Simulation summary

| formula | symmetry | system | functional | remark | result | measured |
|---|---|---|---|---|---|---|
| tetragonal CoFeLu2C2 | P42/mcm, #132 | double counting: fixed, bands: r2scan, kelvin: 600 | r2SCAN+DMFT at 600 K with a fixed double counting, paramagnetic | - | DMFT gap in the paramagnetic phase 0.0 eV; largest dynamically screened local magnetic moment along a single axis in the paramagnetic phase (DMFT) 0.84 Bohr magnetons; max. local √⟨m_z²⟩ (DMFT) 1.83 Bohr magnetons | - |
| monoclinic FeSbTe | P21/c, #14 | - | PBEsol+DMFT at 600 K with a fixed double counting, paramagnetic | - | DMFT gap in the paramagnetic phase 0.0 eV; DMFT mass enhancement 2.04; Sommerfeld coefficient γ per formula unit from DMFT 14.7 mJ/(mol K²); instantaneous local moment from dynamical mean-field theory 1.765 Bohr magnetons; DMFT persistent local moment 0.72 Bohr magnetons | - |
| Co2Pd3ZnAl3 | I4mm | double counting: fixed, bands: pbesol, kelvin: 600 | PBEsol+DMFT at 600 K with a fixed double counting, paramagnetic | - | DMFT gap in the paramagnetic phase 0.0 eV; DMFT mass enhancement 2.64; Sommerfeld coefficient γ per formula unit from DMFT 68.5 mJ/(mol K²); largest dynamically screened local magnetic moment along a single axis in the paramagnetic phase (DMFT) 0.97 Bohr magnetons; max. local √⟨m_z²⟩ (DMFT) 1.60 Bohr magnetons | - |
| tetragonal Ga5Mn2Hf | I4/mmm, #139 | - | PBEsol+DMFT at 600 K with a fixed double counting, paramagnetic | - | DMFT gap in the paramagnetic phase 0.0 eV; max. local √⟨m_z²⟩ (DMFT) 3.13 Bohr magnetons; largest dynamically screened local magnetic moment along a single axis in the paramagnetic phase (DMFT) 2.77 Bohr magnetons | - |
| tetragonal AlCo6Si | P4/mmm, #123 | - | PBEsol+DMFT at 600 K with a fixed double counting, paramagnetic | - | DMFT gap in the paramagnetic phase 0.0 eV; DMFT mass enhancement 4.42; Sommerfeld coefficient γ per formula unit from DMFT 194.6 mJ/(mol K²); max. local √⟨m_z²⟩ (DMFT) 1.84 Bohr magnetons; largest dynamically screened local magnetic moment along a single axis in the paramagnetic phase (DMFT) 1.55 Bohr magnetons | - |
| rhombohedral Ti5Mg2C3 | R-3m, #166 | double counting: fixed, bands: pbesol, kelvin: 600 | PBEsol+DMFT at 600 K with a fixed double counting, paramagnetic | - | DMFT gap in the paramagnetic phase 0.0 eV; DMFT mass enhancement 1.13; Sommerfeld coefficient γ per formula unit from DMFT 14.0 mJ/(mol K²); largest dynamically screened local magnetic moment along a single axis in the paramagnetic phase (DMFT) 0.12 Bohr magnetons; max. local √⟨m_z²⟩ (DMFT) 1.59 Bohr magnetons | - |
| LuFe4P2 | P42/mnm | double counting: fixed, bands: r2scan, kelvin: 600 | r2SCAN+DMFT at 600 K with a fixed double counting, paramagnetic | - | DMFT gap in the paramagnetic phase 0.0 eV; largest dynamically screened local magnetic moment along a single axis in the paramagnetic phase (DMFT) 0.71 Bohr magnetons; max. local √⟨m_z²⟩ (DMFT) 1.91 Bohr magnetons | - |
| rhombohedral chromium gallium carbide | R-3m, #166 | double counting: fixed, bands: r2scan, kelvin: 600 | r2SCAN+DMFT at 600 K with a fixed double counting, paramagnetic | - | DMFT gap in the paramagnetic phase 0.0 eV; largest dynamically screened local magnetic moment along a single axis in the paramagnetic phase (DMFT) 0.70 Bohr magnetons; max. local √⟨m_z²⟩ (DMFT) 2.10 Bohr magnetons | Cr2GaC (Cr2AlC type, P63/mmc): band gap 0 eV (a metal, no gap) |
| TiVN2 | R-3m | double counting: following, kelvin: 600 | PBEsol+DMFT at 600 K, paramagnetic | - | DMFT gap in the paramagnetic phase 0.0 eV | - |
| monoclinic Ru3MnSi4 | P21, #4 | - | PBEsol+DMFT at 600 K with a fixed double counting, paramagnetic | - | DMFT gap in the paramagnetic phase 0.0 eV; DMFT mass enhancement 2.01; Sommerfeld coefficient γ per formula unit from DMFT 25.9 mJ/(mol K²); instantaneous local moment from dynamical mean-field theory 2.26 Bohr magnetons; DMFT persistent local moment 1.30 Bohr magnetons | - |
| tetragonal In2PdCo2 | I4/mmm, #139 | double counting: fixed, bands: r2scan, kelvin: 600 | r2SCAN+DMFT at 600 K with a fixed double counting, paramagnetic | - | DMFT gap in the paramagnetic phase 0.0 eV; largest dynamically screened local magnetic moment along a single axis in the paramagnetic phase (DMFT) 0.89 Bohr magnetons; max. local √⟨m_z²⟩ (DMFT) 1.59 Bohr magnetons | - |
| rhombohedral Mn8V7Si | R-3m, #166 | - | PBEsol+DMFT at 600 K with a fixed double counting, paramagnetic | - | DMFT gap in the paramagnetic phase 0.0 eV; DMFT mass enhancement 1.46; Sommerfeld coefficient γ per formula unit from DMFT 52.8 mJ/(mol K²); max. local √⟨m_z²⟩ (DMFT) 2.04 Bohr magnetons; largest dynamically screened local magnetic moment along a single axis in the paramagnetic phase (DMFT) 0.37 Bohr magnetons | - |
| tetragonal VLuGe | I4/mmm, #139 | double counting: fixed, bands: pbesol, kelvin: 600 | PBEsol+DMFT at 600 K with a fixed double counting, paramagnetic | - | DMFT gap in the paramagnetic phase 0.0 eV; DMFT mass enhancement 1.95; Sommerfeld coefficient γ per formula unit from DMFT 19.6 mJ/(mol K²); largest dynamically screened local magnetic moment along a single axis in the paramagnetic phase (DMFT) 1.22 Bohr magnetons; max. local √⟨m_z²⟩ (DMFT) 2.23 Bohr magnetons | - |
| hexagonal PtV2C | P63/mmc, #194 | - | r2SCAN+DMFT at 600 K with a fixed double counting, paramagnetic | - | DMFT gap in the paramagnetic phase 0.0 eV; DMFT mass enhancement 1.16; instantaneous local moment from dynamical mean-field theory 1.759 Bohr magnetons; DMFT persistent local moment 0.11 Bohr magnetons | - |
| orthorhombic TaTi4B6 | Amm2, #38 | double counting: fixed, bands: r2scan, kelvin: 600 | r2SCAN+DMFT at 600 K with a fixed double counting, paramagnetic | - | DMFT gap in the paramagnetic phase 0.0 eV; DMFT mass enhancement 1.11; Sommerfeld coefficient γ per formula unit from DMFT 9.4 mJ/(mol K²); largest dynamically screened local magnetic moment along a single axis in the paramagnetic phase (DMFT) 0.08 Bohr magnetons; max. local √⟨m_z²⟩ (DMFT) 1.56 Bohr magnetons | - |
| YNi3ZnB | P6/mmm | - | r2SCAN+DMFT at 600 K with a fixed double counting, paramagnetic | - | DMFT gap in the paramagnetic phase 0.0 eV; DMFT mass enhancement 1.14; Sommerfeld coefficient γ per formula unit from DMFT 7.2 mJ/(mol K²); max. local √⟨m_z²⟩ (DMFT) 1.00 Bohr magnetons; largest dynamically screened local magnetic moment along a single axis in the paramagnetic phase (DMFT) 0.04 Bohr magnetons | - |
| orthorhombic Al5Ni2La | Immm, #71 | - | r2SCAN+DMFT at 600 K with a fixed double counting, paramagnetic | - | DMFT gap in the paramagnetic phase 0.0 eV; DMFT mass enhancement 1.10; Sommerfeld coefficient γ per formula unit from DMFT 6.3 mJ/(mol K²); max. local √⟨m_z²⟩ (DMFT) 0.91 Bohr magnetons; largest dynamically screened local magnetic moment along a single axis in the paramagnetic phase (DMFT) 0.00 Bohr magnetons | - |
| monoclinic TiHfTlKTe4 | P2/m, #10 | double counting: fixed, bands: r2scan, kelvin: 600 | r2SCAN+DMFT at 600 K with a fixed double counting, paramagnetic | - | DMFT gap in the paramagnetic phase 0.0 eV; largest dynamically screened local magnetic moment along a single axis in the paramagnetic phase (DMFT) 1.87 Bohr magnetons; max. local √⟨m_z²⟩ (DMFT) 2.12 Bohr magnetons | - |
| Dy3FeSi2 | Pnma | - | PBEsol+DMFT at 600 K with a fixed double counting, paramagnetic | 4f levels left out; 4f moments left out | DMFT gap in the paramagnetic phase 0.0 eV; DMFT mass enhancement 1.42; Sommerfeld coefficient γ per formula unit from DMFT 26.4 mJ/(mol K²); instantaneous local moment from dynamical mean-field theory 1.972 Bohr magnetons; DMFT persistent local moment 0.88 Bohr magnetons | - |
| tetragonal Ni2FeMnB2 | P-42m, #111 | double counting: fixed, bands: r2scan, kelvin: 600 | r2SCAN+DMFT at 600 K with a fixed double counting, paramagnetic | - | DMFT gap in the paramagnetic phase 0.0 eV; largest dynamically screened local magnetic moment along a single axis in the paramagnetic phase (DMFT) 0.55 Bohr magnetons; max. local √⟨m_z²⟩ (DMFT) 1.98 Bohr magnetons | - |
| rhombohedral NiMn3Zr2 | R-3m, #166 | - | PBEsol+DMFT at 600 K with a fixed double counting, paramagnetic | - | DMFT gap in the paramagnetic phase 0.0 eV; max. local √⟨m_z²⟩ (DMFT) 2.90 Bohr magnetons; largest dynamically screened local magnetic moment along a single axis in the paramagnetic phase (DMFT) 2.27 Bohr magnetons | - |
| tetragonal Fe8Nb3Zr | P-4m2, #115 | double counting: fixed, bands: r2scan, kelvin: 600 | r2SCAN+DMFT at 600 K with a fixed double counting, paramagnetic | - | DMFT gap in the paramagnetic phase 0.0 eV; largest dynamically screened local magnetic moment along a single axis in the paramagnetic phase (DMFT) 0.53 Bohr magnetons; max. local √⟨m_z²⟩ (DMFT) 1.86 Bohr magnetons | - |
| orthorhombic Pt2Co3 | Fdd2, #43 | - | PBEsol+DMFT at 600 K with a fixed double counting, paramagnetic | - | DMFT gap in the paramagnetic phase 0.0 eV; DMFT mass enhancement 2.62; Sommerfeld coefficient γ per formula unit from DMFT 102.3 mJ/(mol K²); max. local √⟨m_z²⟩ (DMFT) 1.79 Bohr magnetons; largest dynamically screened local magnetic moment along a single axis in the paramagnetic phase (DMFT) 1.24 Bohr magnetons | - |
| orthorhombic Al2Co13Y3 | Cmmm, #65 | double counting: fixed, bands: r2scan, kelvin: 600 | r2SCAN+DMFT at 600 K with a fixed double counting, paramagnetic | - | DMFT gap in the paramagnetic phase 0.0 eV; largest dynamically screened local magnetic moment along a single axis in the paramagnetic phase (DMFT) 0.73 Bohr magnetons; max. local √⟨m_z²⟩ (DMFT) 1.55 Bohr magnetons | - |